rev-vdW-DF2 predicts that L12 CrPt3 has a Cr spin moment of 2.70 Bohr magnetons and a Pt spin moment of 0.04 Bohr magnetons. Experimentally, it has an ordered moment of 2.22 μB (for Cr, 300 K, ordered alloy) and an ordered moment of 0.27 μB (Cu3Au (L1_2) type, for Pt, 298 K, antiparallel to Cr moment, neutron diffraction).